DFT results

compound, space group, functional, absolute c-axis piezoelectric strain coefficient d_33 [pC/N]
Bi24Nb2O41, P222, "r2SCAN, for one domain at 0 K", 0.0